LaYO2(O2) (Cm)
functional: r2SCAN meta-GGA
remark: signs depend on the cell's orientation
linear EO (Pockels) coefficient r13: 1.26 pm/V
linear EO (Pockels) coefficient r53: -1.08 pm/V
linear EO (Pockels) coefficient r21: -1.07 pm/V
linear EO (Pockels) coefficient r62: -0.93 pm/V
linear EO (Pockels) coefficient r31: -0.90 pm/V
linear EO (Pockels) coefficient r42: -0.74 pm/V